DFT results

## Sr4GaRuO8 (space group Cmmm, orthorhombic)
r2SCAN results
E_above_hull: 0.0 meV/atom
cohesion energy: 5.32 eV/atom
mass density: 5.66 g cm⁻³

## Ac2MgGeO6 (space group P4/mmm)
r2SCAN results
E_above_hull: 32 meV/atom
cohesion energy: 6.06 eV/atom
mass density: 8.75 g cm⁻³
formation enthalpy with spin-orbit coupling: -3.082 eV/atom

## Ag2Cr2O7 (space group P-1, triclinic)
r2SCAN results
E_above_hull: 0.0 meV/atom
cohesion energy: 4.34 eV/atom
mass density: 4.91 g cm⁻³
lab value: density = 4.77 g/cm³

## VHSe2 (space group R3m, rhombohedral)
r²SCAN+rVV10 results
E_above_hull: 30 meV/atom
cohesion energy: 3.78 eV/atom
mass density: 5.77 g cm⁻³

## BaAg2ThBr8 (space group P-1, triclinic)
r²SCAN+rVV10 results
E_above_hull: 83 meV/atom
cohesion energy: 3.76 eV/atom
mass density: 5.06 g cm⁻³
formation enthalpy with spin-orbit coupling: -1.522 eV/atom

## NaLiY2S4 (space group Imma)
r2SCAN results
E_above_hull: 10 meV/atom
cohesion energy: 4.96 eV/atom
mass density: 3.22 g cm⁻³

## Na2BaCoV2O8 (space group P-3, trigonal)
r²SCAN+U results
E_above_hull: 0.0 meV/atom
mass density: 4.21 g cm⁻³

## NaLi2TaSe4 (space group P-42m, tetragonal)
r²SCAN+rVV10 results
E_above_hull: 66 meV/atom
cohesion energy: 4.05 eV/atom
mass density: 3.27 g cm⁻³
formation enthalpy with spin-orbit coupling: -1.108 eV/atom

## KCdSbBr6 (space group P312, trigonal)
r²SCAN+rVV10 results
E_above_hull: 33 meV/atom
cohesion energy: 2.62 eV/atom
mass density: 4.04 g cm⁻³
formation enthalpy with spin-orbit coupling: -1.063 eV/atom

## TlMnCrCl6 (space group P312, trigonal)
r²SCAN+U+rVV10 results
E_above_hull: 35 meV/atom
mass density: 3.58 g cm⁻³
formation enthalpy with spin-orbit coupling: -1.402 eV/atom

## Ag3Bi3SnS8 (space group R-3m, rhombohedral)
r2SCAN results
E_above_hull: 8 meV/atom
cohesion energy: 3.17 eV/atom
mass density: 6.30 g cm⁻³
formation enthalpy with spin-orbit coupling: -0.287 eV/atom

## K2CdHfS4 (space group P2/m)
r2SCAN results
E_above_hull: 21 meV/atom
cohesion energy: 4.09 eV/atom
mass density: 4.32 g cm⁻³
formation enthalpy with spin-orbit coupling: -1.471 eV/atom

## C10H8Cl3NOS (space group P-1, triclinic)
r²SCAN+rVV10 results
E_above_hull: 295 meV/atom
cohesion energy: 4.74 eV/atom
mass density: 1.71 g cm⁻³

## NaGaThCl6 (space group P42nm)
r²SCAN+rVV10 results
E_above_hull: 102 meV/atom
cohesion energy: 4.08 eV/atom
mass density: 3.25 g cm⁻³
formation enthalpy with spin-orbit coupling: -2.034 eV/atom

## K3As (space group P63/mmc)
r²SCAN+rVV10 results
E_above_hull: 0.0 meV/atom
cohesion energy: 1.93 eV/atom
mass density: 2.19 g cm⁻³
lab value: density = 2.14 g/cm³ (hexagonal, calculated from crystal structure)

## SrMnOSe (space group P21/m, monoclinic)
r2SCAN results
E_above_hull: 70 meV/atom
cohesion energy: 4.67 eV/atom
mass density: 4.42 g cm⁻³

## Ba3PtO4 (space group I4/mmm, tetragonal)
r2SCAN results
E_above_hull: 44 meV/atom
cohesion energy: 5.18 eV/atom
mass density: 7.65 g cm⁻³
formation enthalpy with spin-orbit coupling: -2.284 eV/atom

## AuRuF6 (space group C2/m, monoclinic)
r²SCAN+rVV10 results
E_above_hull: 57 meV/atom
cohesion energy: 3.58 eV/atom
mass density: 6.37 g cm⁻³
formation enthalpy with spin-orbit coupling: -1.587 eV/atom

## ClF (space group P21/c, monoclinic)
r²SCAN+rVV10 results
E_above_hull: 65 meV/atom
cohesion energy: 1.59 eV/atom
mass density: 2.55 g cm⁻³

## PuHCl2 (space group R3m, rhombohedral)
r²SCAN+rVV10 results
E_above_hull: 0.0 meV/atom
cohesion energy: 4.05 eV/atom
mass density: 6.27 g cm⁻³
formation enthalpy with spin-orbit coupling: -1.868 eV/atom

## TlCaFeCl5 (space group C2/c, monoclinic)
r²SCAN+U+rVV10 results
E_above_hull: 65 meV/atom
mass density: 3.46 g cm⁻³
formation enthalpy with spin-orbit coupling: -1.705 eV/atom

## YPS4 (space group P-1, triclinic)
r²SCAN+rVV10 results
E_above_hull: 15 meV/atom
cohesion energy: 4.59 eV/atom
mass density: 2.91 g cm⁻³

## Pb3Po2I2 (space group C2/m)
r²SCAN+rVV10 results
E_above_hull: 24 meV/atom
cohesion energy: 2.92 eV/atom
mass density: 7.77 g cm⁻³
formation enthalpy with spin-orbit coupling: -0.375 eV/atom

## PdPuI6 (space group C2/m)
r²SCAN+rVV10 results
E_above_hull: 64 meV/atom
cohesion energy: 2.86 eV/atom
mass density: 5.93 g cm⁻³
formation enthalpy with spin-orbit coupling: -0.746 eV/atom

## C20H8O6 (space group I41md)
r²SCAN+rVV10 results
E_above_hull: 374 meV/atom
cohesion energy: 5.71 eV/atom
mass density: 1.61 g cm⁻³

## NdDy2In3Se6 (space group C2/m, monoclinic)
r²SCAN+rVV10 results
remark: 4f levels left out
E_above_hull: 55 meV/atom
mass density: 6.25 g cm⁻³

## ZrHI3 (space group Ima2, orthorhombic)
r²SCAN+rVV10 results
E_above_hull: 52 meV/atom
cohesion energy: 3.38 eV/atom
mass density: 3.74 g cm⁻³
formation enthalpy with spin-orbit coupling: -0.832 eV/atom

## SrFeCmHfO6 (space group F-43m, cubic)
r²SCAN+U results
E_above_hull: 177 meV/atom
mass density: 8.59 g cm⁻³
net magnetic moment: 0.00 μB per formula unit
formation enthalpy with spin-orbit coupling: -3.039 eV/atom

## Al2SbAs (space group P-4m2)
r²SCAN+rVV10 results
E_above_hull: 37 meV/atom
cohesion energy: 3.72 eV/atom
mass density: 4.03 g cm⁻³
formation enthalpy with spin-orbit coupling: -0.385 eV/atom

## Na3Tl3CrBr8 (space group C2/m, monoclinic)
r²SCAN+U+rVV10 results
E_above_hull: 45 meV/atom
mass density: 4.85 g cm⁻³
formation enthalpy with spin-orbit coupling: -1.218 eV/atom

## C6H7Cl2N (space group P-1, triclinic)
r²SCAN+rVV10 results
E_above_hull: 189 meV/atom
cohesion energy: 4.57 eV/atom
mass density: 1.63 g cm⁻³

## C11H12O5N2 (space group P1, triclinic)
r²SCAN+rVV10 results
E_above_hull: 306 meV/atom
cohesion energy: 4.84 eV/atom
mass density: 1.53 g cm⁻³